First-principles data

Within r2SCAN, SrHg3 (P63/mmc) is found to have an energy above the convex hull of 0.0 meV/atom, a crystal binding energy relative to isolated atoms of 1.26 eV per atom, a density of states at the Fermi energy of 0.51 per eV per atom, a γ_band of 4.80 mJ/(mol K²), a ρ of 10.49 g/cm3 and a heat of formation with spin-orbit effects included of -0.499 eV per atom.